SbO(AsO₄) (P2₁2₁2₁), substitutional Si impurity at the As site by r2SCAN with HSE06 band edges (remark: further charges may be stable) → zero-phonon line for electron capture in charge state 0 2.44 eV, dFC (electron capture, initial charge state 0) 1.33 eV, average phonon energy ⟨ħω⟩ for electron trapping at a defect of charge 0 68 meV, lower limit of the Huang-Rhys parameter for electron capture at q = 0 19.4, classical activation energy for non-radiative electron capture by a centre of charge 0 0.23 eV, emission peak energy for radiative electron capture in charge state 0 1.11 eV
Li₂CuI₄ (lithium copper iodide) (P4̄2m) by hybrid DFT (HSE06) → calculated direct band gap 1.41 eV
Li₂CdPbBr₆ (lithium cadmium lead bromide) (R3) by PET-OMat-S (machine-learned potential) (remark: without LO-TO splitting) → highest optical phonon frequency at Γ 207 cm⁻¹
KLi₃TiO₄ (potassium lithium titanium oxide) (P1̄) by DFT (r2SCAN) → energy offset between the first and second valence bands 0.01 eV
intermetallic MgCu (Pm3̄m) by DFT (r2SCAN) → Cu 3d orbital occupancy per atom 9.9, band center ε_3d − EF of occupied Cu states -3.18 eV
ordered Mg₀.₂₅Zn₀.₇₅Se (P4̄3m) by DFT (r2SCAN) (remark: signs depend on the cell's orientation) → r41^ion -0.09 pm/V
intermetallic Ta₂Mo (Cmcm) by DFT (r2SCAN) → avg. Bader vol. (Ta) 16.6 Å³, avg. Bader vol. (Mo) 18.1 Å³
C16H28N2O5S (P1) by hybrid DFT (HSE06) → calculated energy gap 6.21 eV
intermetallic Rh₂PdSn (Fm3̄m) by r2SCAN+SOC → total spin magnetisation (μ₀M_spin) 0.13 T
layered antiperovskite Li7O2Br3 (I4/mmm) by DFT (r2SCAN) → u_rms,∥c(Li, 298 K) 0.145 angstrom, u_rms,⊥c(Li, 298 K) 0.142 angstrom, u_rms,∥c(O, 298 K) 0.099 angstrom, u_rms,⊥c(O, 298 K) 0.090 angstrom, u_rms,∥c(Br, 298 K) 0.117 angstrom, u_rms,⊥c(Br, 298 K) 0.111 angstrom
majindeite (Mg₂Mo₃O₈) by DFT (r2SCAN) → temperature coefficient of the conduction band edge at room temperature (fixed lattice) -0.15 meV/K, zero-point shift ΔE_CBM excluding lattice expansion -331 meV, fixed-lattice ΔE_CBM(300 K) -352 meV
intermetallic La₃Co₂Ga₃ (C2/m) by DFT (r2SCAN) → avg. Bader vol. (La) 23.4 Å³, avg. Bader vol. (Co) 16.2 Å³, avg. Bader vol. (Ga) 24.1 Å³
intermetallic SrZr₂Pt₂ (I4/mmm) by DFT (r2SCAN) → unsigned quadrupole coupling constant (QCC) of Zr 40.7 MHz, highest NQR transition frequency for Zr 12.2 MHz
titanite-type CaSi₂O₅ by DFT (r2SCAN) → hull distance 61 meV/atom, atomisation energy per atom 6.32 eV per atom, density ρ 3.64 g cm⁻³
intermetallic VMo₂ (Cmcm) by DFT (r2SCAN) → real permittivity ε′ at 633 nm -1.2, Im(ε) at 633 nm 29
zinc oxide (ZnO) by DFT-PBEsol → a-axis length 3.231 angstrom, cell parameter along the c axis 5.216 angstrom [observed: a = 3.25, c = 5.206 Å (wurtzite, powder, biosynthesised at pH 12, crystallite size about 15 nm, X-ray diffraction)]
intermetallic ZrCu₂Zn (Fm3̄m), dilute solid solution of rhodium by DFT (r2SCAN) (remark: it replaces Cu; with a chemical potential of -0.11 eV for the replaced atom) → ΔH_sol (elemental solute reference) -0.71 eV
YSc2Ga6 (P6/mmm) by DFT (r2SCAN) → colour parameter L* 79, CIELAB a* -3, CIELAB b* (+ yellow, − blue) -3, CIE 1976 a,b chroma 4
InAl₂BAs₄ (P3m1), in the unit cell of InAl₂BP₄ by hybrid DFT (HSE06) → calculated min. direct gap 0.217 eV
Bi₂Au₅F₂₁ (bismuth gold fluoride) (P1̄) by r2SCAN shifted to the HSE06 gap → threshold energy for direct absorption of 1 per micrometer 3.78 eV, calculated E_onset − Eg 0.19 eV, threshold energy for direct absorption of 10 per micrometer 4.22 eV, α_dir(589 nm) 0.00 per μm, ideal solar cell efficiency for a 0.5 μm thick absorber with direct absorption only 0.3 %
Nb2Co3Si (P63/mmc) by DFT (r2SCAN) → shear elastic modulus 120 GPa, elastic modulus (E) 304 GPa, transverse contraction ratio 0.26, density ρ 8.58 g cm⁻³, B 210 GPa, AU 0.23
La2RuPt3Al4 (P-4m2) by DFT (r2SCAN) → Bader partial charge averaged over La sites 1.62 e, Bader partial charge averaged over Ru sites -1.71 e, Bader partial charge averaged over Pt sites -2.89 e, Bader partial charge averaged over Al sites 1.79 e
STGS (Sr₃Ga₃TaSi₂O₁₄) (P321), (101̄0) surface, outermost layer O, subsurface Sr by DFT (r2SCAN) → occupied surface-state level above the bulk VBM 1.13 eV, azimuthally averaged tensile surface stress -0.8 N/m
intermetallic YPtZn₄ (Cmcm) by DFT (r2SCAN) → free-carrier plasma energy without interband screening 4.84 eV, smallest principal Drude plasma energy ħω_p 3.93 eV, lowest bulk plasmon energy 13.36 eV, −Re(ε)/Im(ε) at a wavelength of 633 nm 1.0, solar absorptance at zero transmittance 27 %, daylight transmission at 10 nm thickness 30 %